Calculated properties

Compound  Symmetry  Functional  Result
Nb6RuAlC4  P-6m2  PET-MAD-S 1.6 (machine-learned potential)  volume of the unit cell (Z = 1) 159.8 Å³
Zn3Al2SeS5  R3  DFT (r2SCAN)  unit cell volume (hexagonal axes, 33 atoms) 701.2 Å³